Calculated properties

## Cu2AlGaS4 (#5)
DFT-HSE06 results
unit-cell volume (16 atoms): 300.6 Å³

## MgSi (#11)
DFT-r2SCAN results
unit-cell volume (Z = 6): 226.9 Å³

## cubic gallium monoarsenide
DFT-PBE results
unit-cell volume (Z = 4): 192.0 Å³
volume per atom: 24.00 Å³

## phenakite-type lithium orthomolybdate
DFT-r2SCAN results
unit-cell volume (hexagonal axes, Z = 18): 1691 Å³
volume per atom: 13.42 Å³